## triclinic Bi3O7Sb (P-1), O_i
HSE06 results
charge-state transition level (0/2−) referenced to the VBM: 1.23 eV
charge-state transition level (0/2−) under the CBM: 2.29 eV

## rhombohedral calcium orthoborate (Ca3(BO3)2) (R-3c), N_O, at the chemical potential limit most favorable to the defect
r²SCAN with HSE06 band edges results
midgap formation energy: 1.79 eV

## tetragonal Cu2NiSi (I-4m2)
RPA on RPBE's orbitals, for r²SCAN's lowest face results
surface energy γ (RPA): 1.59 J m-2

## monoclinic ClHPbSe (C2/m), biaxially strained by +1.5% in the (001) plane
r²SCAN+rVV10 results
remark: without LO-TO splitting
maximum zone-center phonon frequency (no LO-TO splitting): 2383 cm^-1

## wurtzite lithium chloride
phonons at Γ and the response to a field (r²SCAN+rVV10) results
relative permittivity ε_r (static, AMSET input): 4.3
effective energy of the polar optical phonons: 56 meV

## monoclinic As6BaPt4 (C2/c), evaluated at temperature T = 300 K
r2SCAN results
frequency ω at which the normalized cumulative κ_L of 100 nm grains reaches 50%: 63 cm^-1
frequency ω at which the normalized cumulative κ_L of 100 nm grains reaches 90%: 129 cm^-1

## tetragonal barium trisulfide (BaS3) (P-42_1m), N_S, atomic position 4e: 0.18, 0.68, 0.48
r²SCAN+rVV10 with HSE06 band edges results
zero-phonon line energy E_ZPL for capture of a hole by the defect with charge -1: 1.74 eV
reorganisation energy λ for hole capture by a centre of charge -1: 0.51 eV
average phonon energy for hole capture in charge state -1: 43 meV
lower-bound Huang-Rhys factor for capture of a hole by the defect with charge -1: 11.9
classical barrier ΔE_b for non-radiative hole capture in the -1 charge state: 0.72 eV
emission peak energy for radiative hole capture in charge state -1: 1.22 eV

## γ-H3NiZr
r²SCAN + SOC results
remark: The undoped crystal's own electrons and holes change the coefficient by 10 μV/K or more up to 10²¹ per cm³ at 300 K, up to 10²¹ at 600 K and up to 10²¹ at 900 K, and the second set's often at heavier doping and lower temperature too. Those values hang on the overlap, and on giving electrons and holes the same relaxation time. r2SCAN can close a real gap
intrinsic electron or hole concentration at 300 K: 7.3e+21 cm^-3
intrinsic electron or hole concentration at 600 K: 7.4e+21 cm^-3
intrinsic electron or hole concentration at 900 K: 7.5e+21 cm^-3

## triclinic Bi6CaO20P4 (P-1)
r²SCAN shifted to the HSE06 gap + SOC results
refractive index for 589 nm light polarised at an angle of 28° to the b-axis: 2.08
refractive index for 589 nm light polarised at an angle of 62° to the a-axis: 2.13
refractive index (589 nm, 25° from c): 2.14

## orthorhombic GdMnS3Tl (Cmcm)
r²SCAN+rVV10 shifted to the HSE06 gap results
long-wavelength refractive index: 2.47
electronic contribution to the dielectric constant: 6.11
real part of the complex refractive index at 589 nm: 2.64
birefringence Δn at long wavelengths: 0.122
Δn(589 nm): 0.159
Abbe number: 11

## monoclinic CoMo (P2_1/m)
r2SCAN results
atomic volume: 13.4 A^3/atom

## rhombohedral AsIRa2 (R-3m)
r²SCAN+D3(BJ) results
static dielectric constant ε_0: 11.5

## SmPdAs (P63mc)
r²SCAN + SOC results
remark: The undoped crystal's own electrons and holes change the coefficient by 10 μV/K or more up to 10²⁰ per cm³ at 300 K, up to 10²⁰ at 600 K and up to 10²¹ at 900 K, and the second set's often at heavier doping and lower temperature too. Those values, of which some even have their sign reversed, hang on the overlap, and on giving electrons and holes the same relaxation time. r2SCAN can close a real gap. In the DFT code and without spin-orbit coupling, HSE06 gives these bands no gap
undoped a-axis Seebeck coefficient at 300 K: -7 uV/K
undoped a-axis Seebeck coefficient at 600 K: 2 uV/K
undoped a-axis Seebeck coefficient at 900 K: 12 uV/K
undoped thermopower at 300 K with ∇T along c: -46 uV/K
undoped thermopower at 600 K with ∇T along c: -85 uV/K
undoped thermopower at 900 K with ∇T along c: -106 uV/K

## Ti2CCl2/Bi2Se3 monolayer contact
r²SCAN+rVV10 results
unrelaxed work of separation W_sep: 0.247 J m-2
interlayer distance: 3.369 angstrom
contact work function: 4.448 eV
vacuum-level shift ΔE_vac upon sheet adsorption: 0.347 eV

## orthorhombic AuKS (Cmcm)
PBEsol+D3(BJ) results
formation enthalpy: -0.76 eV/atom

## rhombohedral As2SeTe2 (R-3m), electron transport
HSE06 + SOC results
maximum PF/τ at 300 K: 21 ×10¹⁰ W/(m K² s)
maximum PF/τ at 600 K: 72 ×10¹⁰ W/(m K² s)
maximum PF/τ at 900 K: 130 ×10¹⁰ W/(m K² s)

## rhombohedral MoO12Y6 (R-3), Nb_Mo
DD-RSH-CAM results
charge-state transition level (1+/1−) referenced to the VBM: 1.75 eV
charge-state transition level (1+/1−) under the CBM: 3.39 eV

## rhombohedral HfIn3Se8Y3 (R-3m), electron transport
r²SCAN + SOC results
remark: The undoped crystal's own electrons and holes change the coefficient by 10 μV/K or more up to 10¹⁹ per cm³ at 600 K and up to 10¹⁹ at 900 K, and the second set's often at heavier doping and lower temperature too. Those values, of which some even have their sign reversed, hang on the gap, and on giving electrons and holes the same relaxation time. r2SCAN usually makes a gap too narrow. HSE06 gives these bands a gap of 0.60 eV
maximum PF/τ at 300 K: 6.1 ×10¹⁰ W/(m K² s)
maximum PF/τ at 600 K: 13 ×10¹⁰ W/(m K² s)
maximum PF/τ at 900 K: 19 ×10¹⁰ W/(m K² s)

## K4ZnSb2 (R-3m)
r²SCAN+D4 results
static dielectric constant ε_0: 7.7

## tetragonal CuHfZr (P4/mmm)
r2SCAN results
DOS at the Fermi level: 0.47 per eV per atom

## VSi2 on AlP(110)
r2SCAN results
interface energy per unit area: 1.78 J m-2

## TlMgRuF6 (Cm)
r2SCAN results
electron density-of-states effective mass: 20 mₑ
electron effective density of states (Nc) at 300 K: 2.3e+21 cm^-3
separation between the lowest conduction band and the next one of the same spin: 0.06 eV
hole density-of-states effective mass: 21 mₑ
N_V (300 K): 2.4e+21 cm^-3
E(VB) − E(VB−1) in the spin channel of the valence-band maximum: 0.14 eV

## FeMoO3 (P-1)
r²SCAN+U results
net magnetic moment per magnetic atom with unconstrained spin directions: 0.00 μB

## orthorhombic Au3NiY2 (Pmm2)
r2SCAN results
EFG V_zz (Ni): -4.53 ×10²¹ V/m²
EFG asymmetry (Ni): 0.92
magnitude of C_Q(Ni): 17.8 MHz
highest-frequency Ni NQR line: 10.1 MHz

## rhombohedral SeTe2Ti3 (R32), constrained to the Zr3Te2Se lattice
HSE06 results
computed band gap E_g: 0.00 eV

## hexagonal Al3AuCa2 (P6_3/mmc)
r2SCAN results
EFG V_zz (Ca): 0.44 ×10²¹ V/m²
EFG asymmetry (Ca): 0.00
magnitude of C_Q(Ca): 0.431 MHz
highest-frequency Ca NQR line: 0.092 MHz
EFG V_zz (Al): 0.85 ×10²¹ V/m²
EFG asymmetry (Al): 0.14

## rhombohedral AsNa3O3S (R3c)
r2SCAN results
energy above the hull (EAH): 1 meV per atom
energy of cohesion: 3.84 eV/atom
volumetric mass density: 2.94 g/cc

## monoclinic GePbTe2 (Pm)
HSE06 results
computed minimum direct band gap: 1.23 eV

## K2PtCl6-type potassium hexahydridosilicate
r2SCAN results
Si–H nearest-neighbor distance: 1.60 angstrom
K–H nearest-neighbor distance: 2.76 angstrom

## tetragonal Ni4Rh (110) (I4/m), thickness t = 4.0 Å
PBEsol+SOC results
E_surf: 2.75 J m-2

## BaBiO(AsO4) (P-1), electrons
r²SCAN + SOC results
Seebeck coefficient S at T = 900 K and doping concentration 1e+18 cm⁻³: -726 uV/K
Seebeck coefficient S at T = 900 K and doping concentration 1e+19 cm⁻³: -528 uV/K
Seebeck coefficient S at T = 900 K and doping concentration 1e+20 cm⁻³: -331 uV/K
Seebeck coefficient S at T = 900 K and doping concentration 1e+21 cm⁻³: -139 uV/K

## triclinic Al12Fe7 (10-1) (P-1), Al-terminated, with Al, FeAl2, Al, Fe5Al2, Al, FeAl2, Al, Al, Al and FeAl3 beneath
r2SCAN results
local magnetic moment of the topmost Fe atoms: 2.79 μB